With DFT (PBE), we obtain for ErMn6Ge6 in P6/mmm, no. 191 a unit-cell volume (13 atoms) of 188.4 Å³.

With DFT (PBEsol), we obtain for BaCo2As2 in I4/mmm, no. 139 a unit cell volume (10 atoms) of 187.6 Å³ and a volume per atom of 18.76 Å³.

Calculations on 1T-PtS2 in P-3m1 with r2SCAN+D3(BJ) yield a volume of the conventional unit cell (3 atoms) of 55.50 Å³ and a volume per atom of 18.50 Å³.

With DFT-LDA, we obtain for diamond (carbon) a cell volume (8 atoms) of 44.98 Å³.